Computed values

HSE06+SOC run on CsLaS2 (R-3m), electrons finished: (S²σ/τ)_max at T = 300 K = 11 ×10¹⁰ W/(m K² s), (S²σ/τ)_max at T = 600 K = 30 ×10¹⁰ W/(m K² s), (S²σ/τ)_max at T = 900 K = 54 ×10¹⁰ W/(m K² s)
DFT (LDA) run on triclinic Bi₃SbS₄Br₄ (P1, #1), (100) biaxial strain, ε = -1.2% finished: calculated electronic band gap = 1.26 eV
DFT (r2SCAN) run on tetragonal PdPt₉Sb₂ (P4/mmm, #123) finished: lightness (L*) = 82, colour parameter a* = 1, b* (CIELAB color) = -1, CIELAB chroma C* = 1
hybrid DFT (HSE06) run on ScVO2(SeO3)2 (P21/c), Mo on V's site finished: trap level Et − Ev (+1/0) = 2.44 eV, trap depth Ec − Et (+1/0) = 1.52 eV
DFT (r2SCAN) run on tetragonal TiV₄Ru₅ (P4/mmm, #123) finished: stiffness coefficient c11 = 385 GPa, stiffness coefficient c12 = 171 GPa, stiffness coefficient c13 = 174 GPa, stiffness coefficient c33 = 383 GPa, stiffness coefficient c44 = 100 GPa, stiffness coefficient c66 = 99.5 GPa
DFT-PBE run on orthorhombic Gd₄GaSbS₉ (Aea2, #41) finished: formation energy from the elements = -1.56 eV atom⁻¹
r²SCAN+rVV10 run on triclinic K₂NaH₂IO₆·4H₂O (P-1, #2) finished: ⟨V_Bader⟩(K) = 19.5 Å^3, ⟨V_Bader⟩(Na) = 8.0 Å^3, ⟨V_Bader⟩(H) = 1.6 Å^3, ⟨V_Bader⟩(I) = 8.5 Å^3, ⟨V_Bader⟩(O) = 16.7 Å^3
DFT (r2SCAN) run on cubic Ag₄ICl₃ (Pm-3m, #221) finished: mean atomic volume = 23.3 Å3/atom
MACE-MPA-0 (machine-learned potential) run on Sn5Ge4Si (I-4) finished: formation energy from the elements = 0.05 eV atom⁻¹
DFT (r2SCAN) run on Ti4Ag3Au5 (I4mm), I4mm order with 30% unlike pairs finished: ρ = 12.01 g/cm³, mean nearest-neighbour distance = 2.810 Å, lattice parameter a = 4.342 Å, cell length c = 22.00 Å
r²SCAN+rVV10 run on Sr2ZnSb2 (Ibam) finished: mean atomic volume = 31.5 Å3/atom
DFT (r2SCAN) run on Sr2Cu2In (Immm) finished: incompressibility = 42 GPa